We ran r²SCAN+rVV10 on CsCuHgSe2 (I-4m2) and found that its net magnetic moment per formula unit is 0.00 μB.

When MnFeMoSb2(PO4)6 (R3) is calculated with r²SCAN+U (remark: the magnetic order is undecided), the net moment is 3.00 μB per formula unit.

We ran r²SCAN+rVV10 on Na3Mg2SbO6 (C2/m) and found that its magnetic moment is 0.00 μB/formula unit.

When Ba4Sn11IrO16 (P1) is calculated with r²SCAN (remark: the magnetic order is undecided), the total magnetic moment is 1.00 μB per formula unit.

We ran r²SCAN on Cd2(SO4)(OH)2 (C2/c) and found that its total spin moment per formula unit is 0.00 μB.

When K3ZrSeBrF4 (I4mm) is calculated with SCAN, the net magnetic moment is 0.00 μB per formula unit.

When Mn3B10 (P-1) is calculated with r²SCAN, the total magnetic moment is 0.00 μB/formula unit.

We ran HSE06+D3 on Li4SrP2 (R-3m) and found that its total magnetic moment is 0.00 μB per formula unit.

When FeCoIn (P63/mmc) is calculated with PBEsol+SOC (remark: another spin order may be lower), the total magnetic moment is 3.50 μB/formula unit.

When LiZr3O5N (P3m1) is calculated with HSE, the magnetic moment per formula unit is 0.00 μB.

When CaTe3 (I4/mmm) is calculated with r²SCAN+rVV10, the total magnetic moment is 0.00 μB per formula unit.

When V4Rh5In (P4/mmm) is calculated with r²SCAN, the total magnetic moment is 0.00 μB/formula unit.

When Ti2CoRuPt2Al2 (C222) is calculated with LDA (remark: another spin order may be lower), the magnetic moment is 0.77 μB/formula unit.

When Li2GaAlO4 (Pc) is calculated with r²SCAN+rVV10, the total magnetic moment is 0.00 μB/formula unit.

We ran r²SCAN on Ta2CF2 (P-3m1) and found that its net moment is 0.00 μB per formula unit.

When CsRbAu2 (Fm-3m) is calculated with r²SCAN, the net moment per formula unit is 0.00 μB.